Calculated properties

r2SCAN+rVV10 predicts that CsLaHgTe3 (Cmcm) has an energy above hull of 0.0 meV/atom, a cohesive energy of 3.47 eV/atom, a density of 6.09 g/cm³ and a formation energy with spin-orbit coupling of -1.269 eV/atom. r2SCAN predicts that Pt₆NiSi₂ (C2/m) has a mean Bader basin volume (Ni) of 9.3 Å³, a mean Bader basin volume (Pt) of 17.2 Å³ and a mean Bader basin volume (Si) of 7.8 Å³. AM05 predicts that Cu₈PtNi (P2/m) has a density of states within about 0.2 eV of the Fermi level of 0.402 states/eV per atom. r2SCAN+U gives VTiNaCl₆ (C2/c) an other spins edge below the valence band top of 2.25 eV and an other spins edge above the conduction band bottom of 0.66 eV. WC predicts that MoInO₄F (C2/m) (remark: doubtful: it includes the strain energy of another functional's geometry) has a formation energy of -1.98 eV/atom. r2SCAN+rVV10 with HSE06 band edges gives a Nb_W center in I-copper tungsten sulfide (in the growth that favours it most) a formation energy with Fermi level in mid gap of 0.35 eV. DD-RSH-CAM gives a Ga_Al (q = 0) center in AlGa₃As₂Sb₂ (C2) (32-atom cell) a computed widest gap near the Fermi level of 1.200 eV and a computed gap between filled and empty levels of 1.200 eV. r2SCAN gives Pt₂ZrCaAs₂ (P6₃/mmc) an electrons per atom (filled shells, Zr 4d) of 2.8, a band centre from the Fermi level (filled shells, Zr 4d) of -2.96 eV, an electrons per atom (filled shells, Pt 5d) of 9.0, a band centre from the Fermi level (filled shells, Pt 5d) of -3.79 eV, an electrons per atom (filled shells, As 4s) of 1.7 and a band centre from the Fermi level (filled shells, As 4s) of -11.57 eV.